[r2SCAN+rVV10 with HSE06 band edges] RbMgAsI₆ [P312, No. 149], Hᵢ center: N_unpaired (q = +1) = 0.00, N_unpaired (q = 0) = 1, N_unpaired (q = -1) = 0.00
[r²SCAN] RbK(OH)Cl [P21/m]: zz component of the H electric-field-gradient tensor in its principal axis system = 4.62 ×10²¹ V/m², hydrogen electric field gradient (EFG) asymmetry parameter = 0.01, H quadrupolar coupling magnitude = 0.320 MHz, highest NQR transition frequency for H = 0.240 MHz, zz component of the Cl electric-field-gradient tensor in its principal axis system = -0.52 ×10²¹ V/m², chlorine electric field gradient (EFG) asymmetry parameter = 0.48
[HSE] Ag3P11 [Cm], (11-1) surface, ending in half a plane of Ag over P, from the bulk band edges: CBM depth below vacuum = 3.6 eV
[r2SCAN with HSE06's edges] La₂Th₂O₇ [R-3m, No. 166], partner: Al(001): electron Schottky barrier height Φ_Bn at the interface with Al(001) from r2SCAN with HSE06 band edges = 1.70 eV, Φ_Bp at the Al(001) contact (r2SCAN, HSE06 band edges) = 3.89 eV